First-principles data

[PBEsol+DMFT] Pt10NiPd (Cm): Sommerfeld parameter γ = 62.16 mJ/(mol K²)
[PBEsol+DMFT] Au3Ni5 (Cmmm): Sommerfeld parameter γ = 118.80 mJ/(mol K²)
[PBEsol+DMFT] Nb2C (P-3m1), +2.4% shear deformation between [1-100] and [11-20]: Sommerfeld parameter γ = 2.937 mJ/(mol K²) [lab value: unstrained Nb2C (orthorhombic): Sommerfeld coefficient = 0.84 mJ/(mol K²) (low-temperature specific heat)]
[PBEsol+DMFT] (010) CoLaC surface (P2_1/c), 9.4-Å-thick slab: Sommerfeld parameter γ = 3.000 mJ/(mol K²)
[PBEsol+DMFT] Al2MnGe (Cmcm), -1.5% (010) biaxial strain: Sommerfeld parameter γ = 12.952 mJ/(mol K²)
[PBEsol+DMFT] Ni5Pt6Co (Cmmm): Sommerfeld parameter γ = 98.62 mJ/(mol K²)
[PBEsol+DMFT] Gd2CuO4 (I4/mmm), -2.4% uniaxial strain along [100], other dimensions held: Sommerfeld parameter γ = 3.346 mJ/(mol K²)
[PBEsol+DMFT] CuS (P21/c), on the lattice of AuS: Sommerfeld parameter γ = 2.828 mJ/(mol K²)
[PBEsol+DMFT] ordered Mg0.5Zn1.5Rh (P2_1/m): Sommerfeld parameter γ = 2.919 mJ/(mol K²)
[PBEsol+DMFT] Na2ScRuO6 (Fm-3m): Sommerfeld parameter γ = 10.53 mJ/(mol K²)
[PBEsol+DMFT] NiVNaAs2 (I-4m2): Sommerfeld parameter γ = 6.270 mJ/(mol K²)
[PBEsol+DMFT] Fe6MoTi5 (Immm), +1.2% [100] uniaxial strain: Sommerfeld parameter γ = 39.48 mJ/(mol K²)